DFT results

## Ta2FeCo3 in R-3m
r2SCAN+SOC results
Fe orbital moment for magnetization along the c axis: 0.097 Bohr magnetons
Co orbital moment for magnetization along the c axis: 0.107 Bohr magnetons
local orbital moment on Ta for spin quantisation along the a axis: -0.026 Bohr magnetons
local orbital moment on Fe for spin quantisation along the a axis: 0.045 Bohr magnetons
local orbital moment on Co for spin quantisation along the a axis: 0.118 Bohr magnetons

## CoNi2Pt in I-4m2
r2SCAN+SOC results
Co orbital moment for magnetization along the c axis: 0.088 Bohr magnetons
local orbital moment on Co for spin quantisation along the a axis: 0.077 Bohr magnetons
local orbital moment on Pt for spin quantisation along the a axis: 0.098 Bohr magnetons

## Ni2Pt2Cu in Immm
r2SCAN+SOC results
Ni orbital magnetic moment (spin quantization axis along b): 0.034 Bohr magnetons

## Fe2GaSi in P4/mmm
r2SCAN+SOC results
Fe orbital moment for magnetization along the c axis: 0.007 Bohr magnetons
local orbital moment on Fe for spin quantisation along the a axis: 0.008 Bohr magnetons

## Mn3Cr2Ge3O12 in Ia-3d
r2SCAN+SOC results
local orbital moment on Cr for spin quantisation along the a axis: -0.026 Bohr magnetons

## Y12Co6Bi in Im-3
r2SCAN+SOC results
local orbital moment on Y for spin quantisation along the a axis: -0.003 Bohr magnetons
local orbital moment on Co for spin quantisation along the a axis: 0.043 Bohr magnetons

## Fe3CoP4 in Pm
r2SCAN+SOC results
Co orbital magnetic moment (spin quantization axis along b): 0.008 Bohr magnetons

## Co4Ni5 in I4/mmm
r2SCAN+SOC results
Co orbital moment for magnetization along the c axis: 0.074 Bohr magnetons
local orbital moment on Co for spin quantisation along the a axis: 0.074 Bohr magnetons